[r2SCAN meta-GGA] GeOPb3 (space group No. 221): volume of the conventional unit cell = 123.3 Å³, number of atoms in the cell = 5, volume per atom = 24.65 Å³
[vdW-DF-C09] BaAs (space group P63/mmc): conventional cell volume = 138.5 Å³, number of atoms in the cell = 4
[r2SCAN meta-GGA] Ag3Ba2GaGe4 (space group No. 115): cell volume V (10 atoms) = 229.8 Å³
[HISS] Cs2AgRhH6 (space group P-3m1): unit cell volume (Z = 1) = 182.7 Å³
[vdW-DF3-opt2] BiCaO6SbSr (space group No. 146): unit cell volume (hexagonal axes) = 438.5 Å³, number of formula units Z = 3
[r2SCAN+rVV10] ordered Mg0.5Cd0.5Cl2 (space group No. 10): volume of the conventional unit cell = 141.1 Å³, number of atoms in the cell = 6
[RPBE] rock-salt CaS (space group Fm-3m): unit cell volume (Z = 4) = 193.8 Å³
[rVV10] Hf2S5TaTe (space group No. 156): cell volume V (9 atoms) = 206.9 Å³, volume per atom = 22.99 Å³